Simulation summary

- Zr2Co3Al (#166): r²SCAN shear modulus 45 GPa, Young's modulus 120 GPa
- LaEuZr2O7 (#74): r²SCAN electrons per atom (filled shells, Eu 4f) 6.2, band centre from the valence band top (filled shells, Eu 4f) -0.93 eV, electrons per atom (filled shells, Zr 4d) 1.7, band centre from the valence band top (filled shells, Zr 4d) -3.10 eV, electrons per atom (filled shells, O 2p) 4.9, band centre from the valence band top (filled shells, O 2p) -2.06 eV
- Zr2Pt2GaSb (#122), N_Sb defect, at the defect's most favorable μ limit: r²SCAN with HSE06 band edges formation energy with Fermi level in mid gap 5.34 eV
- LiRh2Si2 (#127): r²SCAN field gradient Vzz (Li) 0.10 ×10²¹ V/m², field gradient's asymmetry (Li) 0.00, quadrupole coupling size (Li) 0.092 MHz, highest NQR line (Li) 0.046 MHz, field gradient Vzz (Rh) -5.13 ×10²¹ V/m², field gradient's asymmetry (Rh) 0.14
- Ge3Si2O(PO4)6 (P-31c): r²SCAN nearest neighbours (P–O) 1.51 Å, nearest neighbours (Si–O) 1.60 Å, nearest neighbours (Ge–O) 1.86 Å
- NaGdCu2F8 (#97): HSE theoretical least direct gap 5.57 eV
- CaAg2Ga (R-3m): r²SCAN+SOC formation energy -0.25 eV per atom
- Sr2ScNbO6 (#148): HSE lowest optical phonon at the zone centre (negative if imaginary) -25.92 cm⁻¹
- high-pressure clinoenstatite (MgSiO3) (C2/c), at 600 K: r²SCAN median speed (heat carriers along the best direction) 4.0 km/s, median lifetime (heat carriers along the best direction) 2.4 ps
- NdRh2P2 (P4/nmm): r²SCAN superconducting temperature at other mu star without 4f moments (0.10) 3.6 K, superconducting temperature at other mu star without 4f moments (0.16) 1.3 K
- monolayer PdSe2 on TaSe2: r²SCAN+rVV10 unrelaxed work of separation 0.303 J/m², spacing 3.096 Å, work function of the contact 5.600 eV, change of vacuum level on adding the sheet -0.176 eV
- ordered Mg0.5Zn0.5Al2 (#36): r²SCAN volume 16.6 Å³ per atom
- Sr2PtZn2 (#12): r²SCAN shear modulus 16.3 GPa, Young's modulus 43.1 GPa, Poisson ratio 0.32, density 6.28 g/cm³, hydrostatic bulk modulus 38.6 GPa, universal anisotropy index 0.39
- MgPd3B (Cc): r²SCAN field gradient Vzz (Mg) -0.97 ×10²¹ V/m², field gradient's asymmetry (Mg) 0.05, quadrupole coupling size (Mg) 4.66 MHz, highest NQR line (Mg) 1.40 MHz, field gradient Vzz (B) 0.61 ×10²¹ V/m², field gradient's asymmetry (B) 0.38
- SrNiPdO4 (#74): r²SCAN+U shifted to the HSE06 gap theoretical onset above band gap 0.73 eV, onset of direct absorption at 10 per μm 3.20 eV, direct absorption at 589 nm 0.00 per μm, efficiency of an ideal solar cell 0.5 μm thick by direct absorption 9.5 %
- Fe2RhPt (#123): r²SCAN (remark: metallic, and in good metals electrons carry most of the heat) bulk over shear modulus 2.19, longitudinal sound speed 5.25 km/s, transverse sound speed 2.79 km/s, mean sound speed 3.12 km/s, Debye temperature 390 K, minimum lattice thermal conductivity 1.1 W/(m K)